PBEsol, quasi-harmonic to first order predicts that UMoC2 [Pnma] has a mean linear thermal expansivity at 300 K calculated with the PBEsol functional of 4.9 ppm/°C, a PBEsol mean coefficient of linear thermal expansion (CLTE) between 300 and 1000 K of 6.12 ppm/°C, an average Grüneisen parameter at 300 K (PBEsol) of 1.43 and a PBEsol temperature derivative of pressure at constant volume at 300 K of 3.83 MPa/K. As measured, it has a linear thermal expansion coefficient of 8.6 10⁻⁶/K (neutron diffraction).